Computed values

DFT (r2SCAN) predicts that cubic Ba₂MgIrO₆ (Fm3̄m, No. 225) has a mean spins with what they induce (Ir) of 2.8 μB.
DFT (r2SCAN) gives tetragonal Mg₆ZnVO₈ (P4/mmm, No. 123) a mean spins with what they induce (V) of 2.93 μB.
r²SCAN+U gives Ba2MnTaO6 (I4/mmm) (remark: Some of its fitted couplings may be false, so none of these values can be relied on) a mean spins with what they induce (Mn) of 4 μB.
r²SCAN+U predicts that trigonal AgCoInF₆ (P3̄1c, No. 163) has a mean spins with what they induce (Co) of 3 μB.
DFT (r2SCAN) predicts that hexagonal V₃InSb₅ (P6/mmm, No. 191) has a mean spins with what they induce (V) of 0.85 μB.
DFT (r2SCAN) gives CuFeRh4Se8 (F-43m) (remark: With all its spins parallel, the crystal lies 88 meV per spin above this order in r2SCAN, which is far more than in the model. So its spins don't follow the model, and none of these values can be relied on) a mean spins with what they induce (Fe) of 4.64 μB.
r²SCAN+U gives mullite-type GdMn₂O₅ a mean spins with what they induce (Gd) of 7 μB.
DFT (r2SCAN) predicts that orthorhombic FeGeOTe (P2₁2₁2₁, No. 19) has a mean spins with what they induce (Fe) of 3.76 μB.
DFT (r2SCAN) predicts that tetragonal Y₂MnAgC (P4/mmm, No. 123) has a mean spins with what they induce (Mn) of 2.48 μB.
DFT (r2SCAN) predicts that tetragonal BiNiRhO₆ (P4₂nm, No. 102) has a mean spins with what they induce (Ni) of 1.96 μB and a mean spins with what they induce (Rh) of 1.64 μB.
r²SCAN+U gives conichalcite (CaCu(AsO₄)(OH)) a mean spins with what they induce (Cu) of 1 μB.
DFT (r2SCAN) gives monoclinic Ba₂RhRuO₆ (C2/m, No. 12) a mean spins with what they induce (Ru) of 2.98 μB.
r²SCAN+U+rVV10 gives tetragonal Cs₃MnCl₇ (P4/mbm, No. 127) a mean spins with what they induce (Mn) of 3 μB.
DFT (r2SCAN) predicts that tetragonal Sc₂MnAlC (P4/mmm, No. 123) has a mean spins with what they induce (Mn) of 3.04 μB.
r²SCAN+U+rVV10 gives CsK2MnCl5 (I4/mcm) a mean spins with what they induce (Mn) of 5 μB.
DFT (r2SCAN) gives tetragonal CrRu₂Zn (P4/mmm, No. 123) a mean spins with what they induce (Cr) of 0.86 μB.